Computed values

formula	space group	case	functional	result
SbF5(510) surface	C2/c, monoclinic	terminated by F (out of 5 F) over 2 F (out of 5 F), 3 F (out of 5 F), 2 Sb, 4 F (out of 5 F) and 5 F, from the bulk band edges	HSE06	surface ionization energy 12.22 eV
Ru4HfY3	R-3m, rhombohedral	-	r2SCAN	σ_abs/V for a small spherical nanoparticle in water at λ = 400–700 nm 17 μm²/μm³; σ_abs/V for a small spherical nanoparticle in water at λ = 700–1350 nm 8.6 μm²/μm³
BaNiF6	R-3m	+4.5% biaxial strain in the (0001) plane, other dimensions held	HSE06	calculated VBM–CBM gap 4.05 eV
MoTl3F6	R-3m, rhombohedral	-	r2SCAN+U shifted to the HSE06 gap	calculated absorption onset relative to the band gap 1.06 eV; E_onset (direct absorption, α = 10/μm) 4.26 eV; linear absorption coefficient (direct transitions, 589 nm) 0.10 per μm; photovoltaic efficiency limit of a 0.5 μm film from direct optical transitions 6.9 %
Ni2GeO4	Fd-3m, cubic	-	r2SCAN+U+rVV10	calculated density 6.08 g/cm^3; ΔE vs. competing phases -43 meV/atom
Cd2GeSiP4	I-4, tetragonal	Sb substitutional on Ge (SbGe), in the growth that favours it most	r2SCAN with HSE06 band edges	defect formation energy of the +1 charge state for EF at the valence band edge 0.19 eV; defect formation energy of the 0 charge state for EF at the valence band edge 1.71 eV; defect formation energy of the -1 charge state for EF at the valence band edge 3.40 eV
Rb3Y3SnS8	R-3m	-	r2SCAN+rVV10	electron effective mass 0.38 m₀
Ca3Fe2O6	I4/mmm	-	r2SCAN+U	slope of ω(P) for the highest-energy phonon 4.7 cm-1/GPa; mode Grüneisen parameter of the highest-frequency phonon 0.90; lowest Grüneisen parameter among modes from 50 cm-1 upward 0.63; modulus of volume elasticity 133 GPa